Compound & Space group & Theory & Remark & Result \\
\hline
orthorhombic FeIr$_{2}$ & Fmmm & GAM & - & volume of the unit cell 165.3 Å³; number of atoms in the cell 12 \\
orthorhombic MgNiO$_{2}$ & Pmmm & DFT (PBEsol) & - & volume of the unit cell (4 atoms) 35.88 Å³; volume per atom 8.971 Å³ \\
monoclinic Al$_{3}$GaAs$_{2}$Sb$_{2}$ & C2 & MACE-MPA-0 (machine-learned potential) & - & volume of the unit cell 422.0 Å³; number of atoms in the cell 16; volume per atom 26.37 Å³ \\
bcc Sc & - & DFT (PBEsol) & - & volume of the unit cell (2 atoms) 47.72 Å³ \\
Fe2P-type Pt2Ge & P-62m & r2SCAN0 & - & volume of the unit cell (9 atoms) 135.8 Å³ \\
tetragonal Sc$_{2}$CoAl$_{4}$Si$_{2}$ & I4/mmm & DFT (r2SCAN) & - & volume of the unit cell 295.4 Å³; number of atoms in the cell 18; volume per atom 16.41 Å³ \\
La3CuN3 & P4/mmm & hybrid DFT (HSE06) & - & volume of the unit cell 123.4 Å³; number of formula units Z 1 \\
rhombohedral CuFeRh$_{2}$O$_{5}$ & R3m & r2SCAN+U & - & volume of the unit cell (hexagonal axes, Z = 3) 305.4 Å³ \\
tetragonal V$_{2}$RuNi$_{3}$ & P4/mmm & PET-OMat-S (machine-learned potential) & - & volume of the unit cell (Z = 1) 72.35 Å³; volume per atom 12.06 Å³ \\
AsSeI & C2/m & DFT (r2SCAN) & - & volume of the unit cell 371.9 Å³; number of atoms in the cell 12 \\
triclinic B$_{6}$N$_{2}$P$_{2}$SbAs & P1 & hybrid DFT (HSE06) & - & volume of the unit cell (12 atoms) 141.8 Å³ \\
rhombohedral ordered HfS$_{1.75}$Se$_{0.25}$ & R3m & PET-MAD-S 1.6 (machine-learned potential) & - & volume of the unit cell (hexagonal axes) 844.8 Å³; number of atoms in the cell 36 \\
Mn3Si & P63/mmc & DFT (PBEsol) & not the ground state & volume of the unit cell (Z = 2) 87.45 Å³; volume per atom 10.93 Å³ \\
orthorhombic YScInN$_{3}$ & Cmcm & DFT (PBEsol) & - & volume of the unit cell (24 atoms) 309.6 Å³ \\
trigonal GeSiC$_{2}$ & P3m1 & GFN1-xTB (tight binding) & - & volume of the unit cell 47.20 Å³; number of formula units Z 1 \\
Li2ZnSiO4 & Pc & DFT (r2SCAN) & - & volume of the unit cell (Z = 2) 162.9 Å³ \\